crystal; space group; functional; result
LiBe2(BO3)F2; R32; r2SCAN+rVV10; calculated E_g^dir 5.16 eV
I2Sr; Pnma; HSE06; calculated E_g^dir 4.46 eV
Cl2Li5S4Ta; Amm2; HSE06; "calculated E_g^dir 3.38 eV; crystal density 2.88 g/cm3; E_hull (compound itself excluded from the hull) 43 meV per atom"
CsCu3S2; P-3m1; HSEsol; "calculated E_g^dir 2.95 eV; crystal density 3.96 g/cm3; E_hull (compound itself excluded from the hull) -27 meV per atom"
BiClSe4Th3; Pm; HSEsol; "calculated E_g^dir 0.73 eV; crystal density 8.84 g/cm3"
GeHg2S4; I-42m; HSE06; calculated E_g^dir 2.06 eV
Sc2CS; R-3m; HSE06; calculated E_g^dir 1.09 eV
KO6Pt2Sc; P-31m; HSE06; calculated E_g^dir 3.92 eV
Ca3Cu2O4Cl2; I4/mmm; r2SCAN; calculated E_g^dir 1.31 eV
FeMn2NbO6; R3; r2SCAN+U; calculated E_g^dir 1.87 eV
As3Ge3Rb; Cmc2_1; HSE06; calculated E_g^dir 1.58 eV
CdCsNbTe4; I-4; HSE06; calculated E_g^dir 1.90 eV
ClF6NbRb2; Fmm2; HSE06; calculated E_g^dir 5.00 eV
F2Tl; P4/mmm; HSE06; "calculated E_g^dir 2.78 eV; crystal density 8.27 g/cm3; E_hull (compound itself excluded from the hull) 81 meV per atom"
BaCoF6Rb; F-43m; r2SCAN+U; calculated E_g^dir 3.85 eV
H8IrLi; I-4; r2SCAN+D4; calculated E_g^dir 5.63 eV
F6KRb2Rh; Fm-3m; r2SCAN; calculated E_g^dir 2.82 eV
TlCuZrSe3; Cmcm; HSE06; calculated E_g^dir 1.09 eV
Ar4CsKTe; R3m; HSE06; calculated E_g^dir 2.43 eV
Tl2GeAs2S6; P-3; HSE06; calculated E_g^dir 1.51 eV
ordered Rb0.5Li0.5Si; Fd-3m; HSE06; calculated E_g^dir 1.49 eV
Ra2AcNbO6; C2/m; HSE06; calculated E_g^dir 4.58 eV
F4MnNi; I4_1md; r2SCAN; calculated E_g^dir 2.12 eV
RbZnSb; P63/mmc; HSE06; calculated E_g^dir 1.27 eV